r2SCAN+rVV10 predicts that 2H-WSe₂ has a closest W–Se contact distance of 2.53 Å.
r²SCAN gives Ca₂Au₅Si (calcium gold silicide) in I4mm, No. 107 a closest Au–Si contact distance of 2.32 Å and a closest Ca–Au contact distance of 3.18 Å.
r²SCAN gives Sc₃GeSe₂ in Immm, No. 71 a closest Sc–Ge contact distance of 2.67 Å and a closest Sc–Se contact distance of 2.74 Å.
r2SCAN+rVV10 predicts that MgSb₃ (magnesium antimonide) in Cmcm, No. 63 has a closest Sb–Sb contact distance of 2.85 Å and a closest Mg–Sb contact distance of 2.94 Å.
r2SCAN+rVV10 predicts that Cs2AgICl6 in I4/mmm has a closest Ag–Cl contact distance of 2.37 Å, a closest I–Cl contact distance of 2.52 Å and a closest Cs–Cl contact distance of 3.87 Å.
r2SCAN+U predicts that V₆O₁₁F in Pm, No. 6 has a closest V–O contact distance of 1.75 Å and a closest V–F contact distance of 2.02 Å.
r²SCAN gives La₃NiAlS₇ (lanthanum nickel aluminum sulfide) in P6₃, No. 173 a closest Al–S contact distance of 2.22 Å, a closest Ni–S contact distance of 2.45 Å and a closest La–S contact distance of 2.89 Å.
r²SCAN gives Mg₄PdPtSi₂ (magnesium palladium platinum silicide) in P6̄m2, No. 187 a closest Pd–Si contact distance of 2.47 Å, a closest Pt–Si contact distance of 2.47 Å and a closest Mg–Mg contact distance of 2.82 Å.
r2SCAN+rVV10 gives RbYHgCl₆ (rubidium yttrium mercury chloride) in P3̄1c, No. 163 a closest Y–Cl contact distance of 2.65 Å, a closest Hg–Cl contact distance of 2.68 Å and a closest Rb–Cl contact distance of 3.24 Å.
r²SCAN predicts that B2 MgAu in Pm-3m has a closest Mg–Au contact distance of 2.83 Å.
r²SCAN predicts that Ca4NiGa3 in Pmm2 has a closest Ni–Ga contact distance of 2.38 Å, a closest Ga–Ga contact distance of 2.62 Å, a closest Ca–Ni contact distance of 2.91 Å and a closest Ca–Ga contact distance of 3.02 Å.
r2SCAN+rVV10 gives C₁₃H₁₂Br₂N₄OPb in P1̄, No. 2 a closest Pb–N contact distance of 2.61 Å.
r²SCAN predicts that intermetallic La₃Ni₂Pt₇ in R3̄m, No. 166 has a closest Ni–Pt contact distance of 2.55 Å, a closest Pt–Pt contact distance of 2.71 Å, a closest La–Ni contact distance of 3.14 Å and a closest La–Pt contact distance of 3.14 Å.
r2SCAN+rVV10 predicts that Tl₄HgI₆ (thallium mercury iodide) in P4/mnc, No. 128 has a closest Hg–I contact distance of 2.71 Å and a closest Tl–I contact distance of 3.48 Å.
r2SCAN+rVV10 gives Ba4TiBi4 in P-43n a closest Ti–Bi contact distance of 2.73 Å and a closest Ba–Bi contact distance of 3.56 Å.
r²SCAN predicts that La₅Cu₆O₄S₇ in Imma, No. 74 has a closest Cu–S contact distance of 2.32 Å, a closest La–O contact distance of 2.35 Å and a closest S–S contact distance of 2.82 Å.
r2SCAN+rVV10 predicts that Nb₂PtSe₇ (niobium platinum selenide) in C2/m, No. 12 has a closest Nb–Se contact distance of 2.50 Å, a closest Pt–Se contact distance of 2.50 Å and a closest Se–Se contact distance of 2.61 Å.
r²SCAN gives double perovskite Sm₂MgIrO₆ a closest Ir–O contact distance of 1.99 Å, a closest Mg–O contact distance of 2.03 Å and a closest Sm–O contact distance of 2.32 Å.
r²SCAN gives intermetallic YPdCuZn in R3m, No. 160 a closest Cu–Zn contact distance of 2.52 Å, a closest Pd–Zn contact distance of 2.58 Å and a closest Y–Cu contact distance of 2.82 Å.
r²SCAN gives K₃Ta₂AsS₁₁ in Cc, No. 9 a closest S–S contact distance of 2.06 Å, a closest Ta–S contact distance of 2.22 Å, a closest As–S contact distance of 2.24 Å and a closest K–S contact distance of 3.16 Å.
r²SCAN gives CaGaGe3 in P21/m a closest Ge–Ge contact distance of 2.46 Å, a closest Ga–Ge contact distance of 2.48 Å and a closest Ca–Ge contact distance of 3.06 Å.
r²SCAN gives Zr₄Ni₂S (zirconium nickel sulfide) in C2/m, No. 12 a closest Ni–Ni contact distance of 2.45 Å and a closest Zr–S contact distance of 2.51 Å.
r2SCAN+rVV10 gives Rb₂AgAsS₄ in P1̄, No. 2 a closest As–S contact distance of 2.16 Å, a closest Ag–S contact distance of 2.47 Å and a closest Rb–S contact distance of 3.25 Å.
r2SCAN+U gives CsNa₂CeBr₆ (cesium sodium cerium bromide) in R3, No. 146 a closest Na–Br contact distance of 2.92 Å, a closest Ce–Br contact distance of 2.93 Å and a closest Cs–Br contact distance of 3.52 Å.